orthorhombic Ba₂PdGeSi₂ (space group Fmmm) | r2SCAN+rVV10 | formation energy: -0.69 eV per atom